Calculated properties

formula; symmetry; method; states at the Fermi level [per eV per atom]
Ba3YSn2O9; P-3m1; r2SCAN meta-GGA; 0.39
Mg3In3Sn; P63/m; r2SCAN meta-GGA; 0.45
ScCoNiP2; I-4m2; r2SCAN meta-GGA; 0.43
MoMnCo6; Pmm2; r2SCAN meta-GGA; 0.83
CaRu2Al2B; P4/mmm; r2SCAN meta-GGA; 0.36
FePd2Ag; R3m; r2SCAN meta-GGA; 0.55
Ca4Pd; I41/amd; r2SCAN meta-GGA; 0.62
Y2NbFeSi2; P-4m2; r2SCAN meta-GGA; 0.60
MoMnCo4; F-43m; r2SCAN meta-GGA; 0.92
cubic GdCu5; -; r2SCAN meta-GGA; 0.46
NiPt2Sn4; C2/m; r2SCAN meta-GGA; 0.44
TiIr2Pt; P4/mmm; r2SCAN meta-GGA; 0.35